First-principles data

## Bi4MnSe7 (space group Cm, monoclinic)
r2SCAN+rVV10 results
formation energy from the elements: -0.50 eV/atom

## EuNiAl9 (space group P63/mmc)
r2SCAN results
Eu-site V_zz: -4.47 ×10²¹ V/m²
asymmetry parameter of the electric field gradient at Eu: 0.00
Eu quadrupolar coupling constant C_Q (absolute value): 97.5 MHz
frequency of the uppermost Eu NQR line: 29.3 MHz
Ni-site V_zz: 0.04 ×10²¹ V/m²
asymmetry parameter of the electric field gradient at Ni: 0.91

## yttrium fluorosulfide (YSF) (space group R-3m, rhombohedral)
r2SCAN results
average net Bader charge per Y atom: 2.19 e
average net Bader charge per S atom: -1.37 e
average net Bader charge per F atom: -0.82 e

## Cd2Cl7KRb2 (space group I4/mmm, tetragonal)
r2SCAN+rVV10 results
K quadrupolar coupling constant C_Q (absolute value): 0.359 MHz
frequency of the uppermost K NQR line: 0.180 MHz
Cd-site V_zz: -2.52 ×10²¹ V/m²
asymmetry parameter of the electric field gradient at Cd: 0.00